Computed values

Compound  Space group  Method  Lowest optical-branch frequency at the BZ center (negative for an imaginary mode) [cm-1]
Na$_2$BeO$_2$  I4/mmm, tetragonal  SevenNet-l3i5 (machine-learned potential)  125.1